Q: What does HSE06 + SOC give for electrons in YPSe4 in P-1?
A: The Seebeck coefficient (1e+18 cm⁻³ doping, 300 K) is -527 μV/K, the Seebeck coefficient (1e+19 cm⁻³ doping, 300 K) is -330 μV/K, the Seebeck coefficient (1e+20 cm⁻³ doping, 300 K) is -149 μV/K and the Seebeck coefficient (1e+21 cm⁻³ doping, 300 K) is -39 μV/K.

Task: estimate the r2SCAN+rVV10 result for the (001) facet of monoclinic Ta$_2$VSe$_2$S$_4$ in #8.
Answer: surface energy γ 0.18 J m⁻²

Q: What does r2SCAN+rVV10 give for orthorhombic VSbS$_3$ in #62?
A: The total magnetic moment per atom is 0.40 Bohr magnetons per atom.

Task: estimate the B3LYP result for trigonal Al$_2$BP$_2$As in #156 (+1% biaxial strain in the (0001) plane).
Answer: computed E$_g$^dir 2.485 eV

Q: What does DFT-HSE06 give for $\mathrm{N_{O}}$ in rhombohedral LaAlO$_3$ in #167 (remark: further charges may be stable)?
A: The (3+/2+) thermodynamic transition level above the valence band edge is 1.26 eV, the (3+/2+) thermodynamic transition level below the conduction band edge is 4.17 eV, the (2+/0) thermodynamic transition level above the valence band edge is 1.35 eV, the (2+/0) thermodynamic transition level below the conduction band edge is 4.07 eV, the (0/-) thermodynamic transition level above the valence band edge is 1.95 eV and the (0/-) thermodynamic transition level below the conduction band edge is 3.47 eV.

Q: What does DFT-r2SCAN give for Zr2ZnP in P21/m?
A: The unscreened Drude plasma frequency ħω_p is 3.48 eV, the lowest of the three principal unscreened plasma energies is 2.23 eV, the energy of the lowest-lying plasmon is 17.62 eV, the solar absorptivity of the opaque material is 49 %, the luminous transmittance of a 10 nm thick film is 28 % and the hyperbolic window width is 0.00 eV.

Task: estimate the DFT-r2SCAN result for Co$_{42}$Fe$_{38}$B$_{20}$ glass (at.%) (remark: a learned potential made the glass).
Answer: density (d) 7.843 g cm⁻³, mean coordination number (MCN) 12.23, average bond length 2.445 Å and E$_{form}$ 0.005 eV atom⁻¹

Q: What does DFT-HSE06 give for ScHS in P42mc?
A: The computed smallest direct gap is 2.49 eV.

Task: estimate the DFT-r2SCAN result for tetragonal Nb$_2$RhSi$_2$ in #127.
Answer: ρλ along the worst axis 19.9 ×10⁻¹⁶ Ω m²

Q: What does DFT-r2SCAN give for orthorhombic Ba$_2$Au$_2$In in #65?
A: The N_5d(E$_F$) of Ba in states/(eV·Ba atom) is 0.63, the N_5d(E$_F$) of Au in states/(eV·Au atom) is 0.054, the N_5s(E$_F$) of In in states/(eV·In atom) is 0.037 and the N_5p(E$_F$) of In in states/(eV·In atom) is 1.10.

Task: estimate the DFT-r2SCAN result for orthorhombic Sr$_3$Pd$_3$Zn$_2$ in #63.
Answer: unscreened Drude plasma frequency ħω_p 3.26 eV, lowest of the three principal unscreened plasma energies 2.55 eV, energy of the lowest-lying plasmon 6.80 eV, localised surface plasmon Q factor (−ε$_1$/ε$_2$) for 633 nm light 0.43, solar absorptivity of the opaque material 40 % and luminous transmittance of a 10 nm thick film 37 %

Q: What does r2SCAN+rVV10 give for tetragonal Pd$_5$SbSe$_2$ in #139?
A: The average imaginary part of the interband relative permittivity (800–2500 nm) is 23.

Q: What does DFT-r2SCAN give for tetragonal FeNiZn$_2$ in #123?
A: The unscreened Drude plasma frequency ħω_p is 5.76 eV, the lowest of the three principal unscreened plasma energies is 5.38 eV, the energy of the lowest-lying plasmon is 14.23 eV, the localised surface plasmon Q factor (−ε$_1$/ε$_2$) for 633 nm light is 0.09, the solar absorptivity of the opaque material is 39 % and the luminous transmittance of a 10 nm thick film is 28 %.

Q: What does r2SCAN+rVV10 give for a copper(I) chloride (110)/indium phosphide (110) junction?
A: The interface separation energy is 0.686 J m⁻², the minimum atom–atom distance between film and substrate is 2.22 Å and the interface dipole Δ is 0.449 eV.

Q: What does DFT (LDA) give for rhombohedral ordered In$_{0.5}$Al$_{0.5}$Sb in #160?
A: The computed E$_g$ is 0.17 eV.

Q: What does MACE-MPA-0+D3(BJ) (machine-learned potential) give for AgMn2InTe4 in I-42m (+0.75% biaxial strain in the (001) plane)?
A: The minimum optical phonon frequency ω$_{min}$ at the Γ point (imaginary modes negative) is 34.76 cm⁻¹.

Q: What does DFT-r2SCAN give for trigonal CuCrIrO$_6$ in #163?
A: The magnitude of the spin contribution to the copper magnetic moment in the presence of SOC is 0.61 μ_B, the magnitude of the spin contribution to the chromium magnetic moment in the presence of SOC is 1.59 μ_B and the magnitude of the spin contribution to the iridium magnetic moment in the presence of SOC is 0.66 μ_B.

Q: What does DFT-HSE06 give for the (10-11) surface of BaPdTe in P63/mmc (ending in half a plane of Ba over Pd, from the bulk band edges)?
A: The E$_{vac}$ − E$_{CBM}$ is 1.77 eV.

Task: estimate the r2SCAN+rVV10 with HSE06 band edges result for $\mathrm{Ce_{In}}$ in CuAu-type In$_{0.5}$Ga$_{0.5}$As.
Answer: unpaired electron count at charge +1 0.00 and unpaired electron count at charge 0 1

Task: estimate the r2SCAN+rVV10 result for Y8PTe3Se3 in R-3m.
Answer: imaginary part of the interband dielectric function at 3 eV 4.2 and imaginary part of the interband dielectric function at 5 eV 6.2

Q: What does DFT-HSE06 give for Zr5GeTa2C2 in I4/mmm?
A: The average volume per atom is 17.9 A^3/atom.

Task: estimate the DFT-r2SCAN result for Ti3MoRh in Cmcm (remark: metallic, and in good metals electrons carry most of the heat).
Answer: K/G 1.87, longitudinal speed of sound 5.71 km s⁻¹, speed of sound (transverse waves) 3.19 km s⁻¹, average sound velocity 3.55 km s⁻¹, Debye temperature T$_D$ 424 K and minimum lattice thermal conductivity κ$_{min}$ 1.1 W/(m·K)

Q: What does DFT-r2SCAN give for TbIrGe2 in Immm?
A: The DOS(E$_F$) (with SOC) is 0.29 per eV per atom.

Task: estimate the DFT-r2SCAN result for orthorhombic NbNiSi in #63.
Answer: average volume per atom 13.0 A^3/atom